DFT results

Mg2Si [Fm-3m] (+1% (001) biaxial strain) was studied in hybrid DFT (HSE06), where its theoretical band gap equals 0.5 eV. In the lab, unstrained Mg2Si (cubic, Fm-3m) shows a band gap of 0.77 eV.

Within hybrid DFT (HSE06), CsAg2InBr6 [R3] is found to have a theoretical band gap of 2.2 eV.

Within GW (G0W0@HSE06), ordered Rb2Sr2As0.5P0.5Bi [I4mm] (at the lattice parameters of Cs4Sr4AsPBi2) is found to have a theoretical band gap of 1.2 eV.

Within hybrid DFT (HSE06), GdFe6Sn6 [Cmcm] is found to have a theoretical band gap of 0.0 eV.

gibbsite Al(OH)3 [P2_1/c] was studied in hybrid DFT (HSE06), where its theoretical band gap equals 7.2 eV.

Within hybrid DFT (HSE06), IrCu [I41/amd] is found to have a theoretical band gap of 0.0 eV.

Within r2SCAN+SOC, AlSi5Mo2Ru4 [I4/mmm] is found to have a theoretical band gap of 0.0 eV.

Within r2SCAN+rVV10, LaBiSnS5 [Pmc2_1] is found to have a theoretical band gap of 0.4 eV.

RbTl2CdF5 [Immm] was studied in DFT (r2SCAN), where its theoretical band gap equals 3.7 eV.

wurtzite MgTe (at the r2SCAN+rVV10 geometry) was studied in an optimally tuned hybrid with spin-orbit coupling, where its theoretical band gap equals 4.0 eV. In experiments on MgTe (P63mc), the band gap is 3.49 eV (β, wurtzite, direct).

Within AM05, Ni2B [I4/mcm] (uniaxial strain ε = -0.5% along [001]) is found to have a theoretical band gap of 0.0 eV. Measurements on unstrained Ni2B (I4/mcm) find a band gap of 0 eV (metallic, no gap).

Within hybrid DFT (HSE06), Li3BiO4 [P2/c] is found to have a theoretical band gap of 3.1 eV.

C2H6Hg [P21/c] (at 0.5 GPa) was studied in DD-r2SCANH, where its theoretical band gap equals 6.8 eV.

Ba3Ni2O6 [I4/mmm] (-2.4% biaxial strain in the (100) plane) was studied in hybrid DFT (HSE06), where its theoretical band gap equals 0.0 eV.

Tl2Zr(AsO4)2 [P-3] was studied in hybrid DFT (HSE06), where its theoretical band gap equals 4.9 eV.

ZrAgPdAu [Pmmm] was studied in r2SCAN+SOC, where its theoretical band gap equals 0.0 eV.

antiperovskite Ca3SnO [Pm-3m] (+0.75% (110) biaxial strain) was studied in DFT (PBEsol), where its theoretical band gap equals 0.0 eV.

Within HISS, FeNiCo16 [C2/m] is found to have a theoretical band gap of 0.0 eV.

Within hybrid DFT (HSE06), CsMgScI6 [P312] is found to have a theoretical band gap of 3.5 eV.

Within hybrid DFT (HSE06), Ba2PdSi [R3m] is found to have a theoretical band gap of 0.0 eV.

Within rev-vdW-DF2, Ti3SSe2Te3 [P3m1] (at the lattice parameters of Hf3SSe2Te3) is found to have a theoretical band gap of 0.0 eV.

Within DFT (r2SCAN), YRhIn5 [P4/mmm] is found to have a theoretical band gap of 0.0 eV.

SrLaO [C2/m] was studied in hybrid DFT (HSE06), where its theoretical band gap equals 0.0 eV.

β-cristobalite-type GeO2 [I-42d] was studied in GW (G0W0@r2SCAN), where its theoretical band gap equals 6.9 eV. In the lab, GeO2 (rutile, P42/mnm) shows a band gap of 4.68 eV.